{"formula": "KSbP2S6", "sg": "#4", "xc": "r2SCAN+rVV10", "volume of the conventional unit cell (20 atoms) [Å³]": 488.0}
{"formula": "SiGe", "sg": "#166", "xc": "Tersoff (force field)", "unit cell volume (hexagonal axes) [Å³]": 255.4, "number of formula units Z": 6, "volume per atom [Å³]": 21.28}